Calculated properties

With PBE, we obtain for tungsten molybdenum silicide (WMoSi₄) in Cmme, orthorhombic a cell volume (24 atoms) of 328.0 Å³.

With LDA, we obtain for InBN₂ in R3m, rhombohedral a cell volume (hexagonal axes) of 122.1 Å³ and a number of formula units Z of 3.

Calculations on Cd2GeTe4 in I-4 with HSE06 yield a cell volume of 472.6 Å³, a number of formula units Z of 2 and a volume per atom of 33.76 Å³.

Calculations on potassium vanadium tin oxide (KVSn₃O₈) in Cm, monoclinic with PBE+U yield a cell volume (Z = 2) of 360.9 Å³ and a volume per atom of 13.88 Å³.

With SevenNet-0 (machine-learned potential), we obtain for ruthenium silicide (RuSi₂) in Fm3̄m, cubic a cell volume of 184.1 Å³, a number of atoms in the cell of 12 and a volume per atom of 15.34 Å³.

With PBE+D3(BJ), we obtain for Li2GeO3 in Cmc21 a cell volume of 254.8 Å³ and a number of atoms in the cell of 24.

With r²SCAN+rVV10, we obtain for Heusler GaNi₂Ta a cell volume (Z = 4) of 205.9 Å³.

With PBEsol, we obtain for intermetallic Mg₂AuRh in Fm3̄m, cubic a cell volume of 250.7 Å³, a number of atoms in the cell of 16 and a volume per atom of 15.67 Å³.

With PBEsol, we obtain for WPt6Ni in P4/mmm a cell volume of 116.1 Å³ and a number of formula units Z of 1.

Calculations on C₂Si₃ in Imm2, orthorhombic with PBEsol yield a cell volume of 235.7 Å³ and a number of atoms in the cell of 20.

Calculations on AlPoAt in P21/c with r²SCAN+rVV10 yield a cell volume (Z = 4) of 462.8 Å³ and a volume per atom of 38.57 Å³.

With PET-OMat-S (machine-learned potential), we obtain for SrGe₂Se₃ in P3̄m1, trigonal a cell volume (Z = 1) of 154.2 Å³.